Formula & Space group & Functional & Result \\
\hline
CoCuAl$_5$ & Cm & DFT-PBEsol & unit-cell volume 195.9 Å³; number of formula units Z 2 \\
CsHgIBr$_2$ & Pmm2 & r2SCAN+rVV10 & unit cell volume 185.2 Å³; number of formula units Z 1 \\
Ge$_5$SSe$_3$Te & R3m & DFT (r2SCAN) & conventional cell volume (hexagonal axes) 720.7 Å³; number of formula units Z 3 \\
tetragonal KAlF$_4$ & P4/mbm & DFT-PBE & volume of the conventional unit cell 165.7 Å³; number of formula units Z 2 \\
ScAlN$_2$ & P4/mmm & DFT-PBEsol & unit cell volume 39.74 Å³; number of atoms in the cell 4; volume per atom 9.935 Å³ \\
HgCd$_3$STe$_3$ & P3m1 & r2SCAN+rVV10 & conventional cell volume 257.0 Å³; number of formula units Z 1; volume per atom 32.12 Å³ \\
BaCuScTe$_3$ & Cmcm & r2SCAN+rVV10 & conventional cell volume (24 atoms) 695.0 Å³ \\
Ca$_2$Al$_3$Si & R$\bar{3}$m & DFT-PBEsol & unit cell volume (hexagonal axes, Z = 3) 356.8 Å³; volume per atom 19.82 Å³ \\